Calculations on Sb4O6I (C2/m, no. 12) with r2SCAN+rVV10 yield a shortest interatomic distance between layers of 2.79 angstrom.